Formula, Space group, Functional, Result
MgIrLi2, I4/mmm, PET-MAD-S 1.6 (machine-learned potential), unit cell volume (8 atoms) 115.0 Å³; volume per atom 14.38 Å³
Rh3Cu2In, P4/mmm, DFT-PBEsol, unit cell volume (Z = 1) 82.65 Å³; volume per atom 13.78 Å³
Pb2CuO2Cl2, I4/mmm, rev-vdW-DF2, unit cell volume (Z = 2) 254.3 Å³
RuPt, P4/mmm, DFT-PBEsol, volume of the conventional unit cell (Z = 1) 28.24 Å³
InGa5TeSe5, Cm, rev-vdW-DF2, conventional cell volume 644.0 Å³; number of atoms in the cell 24
Sc4HfZrCo6, I4/mmm, MACE-MPA-0 (machine-learned potential), volume of the unit cell 373.1 Å³; number of formula units Z 2
PbGe3, I-42d, PET-OMat-S (machine-learned potential), volume of the conventional unit cell 452.7 Å³; number of formula units Z 4
La11Au12Bi16As, P1, DFT-PBEsol, cell volume (40 atoms) 1080 Å³
AcBiO2Se, Amm2, DFT-r2SCAN, unit cell volume 435.4 Å³; number of atoms in the cell 20; volume per atom 21.77 Å³
Rb3HgCl5, Fm-3m, r2SCAN+rVV10, conventional cell volume 2853 Å³; number of formula units Z 8
Zn2BiSbO6, R-3, DFT-PBEsol, "unit-cell volume (hexagonal axes, 30 atoms) 394.8 Å³"
beta-MgMoO4, C2/m, DFT-r2SCAN, cell volume 642.2 Å³; number of atoms in the cell 48